First-principles data

compound & symmetry & theory & result \\
\hline
intermetallic Nb$_{12}$AlSn$_{3}$ & Pmmm & r2SCAN meta-GGA & volume of the conventional unit cell (Z = 1) 293.8 Å³ \\
copper manganese oxide CuMn$_{2}$O$_{6}$ & Pnnm & r2SCAN+U & volume of the conventional unit cell 167.2 Å³; number of atoms in the cell 18 \\
intermetallic BaNiSn$_{3}$ & I4mm & GGA-PBEsol & volume of the conventional unit cell 248.1 Å³; number of formula units Z 2 \\
Ba2InSbSe5 & Cmc21 & BEEF-vdW & volume of the conventional unit cell 1142 Å³; number of atoms in the cell 36 \\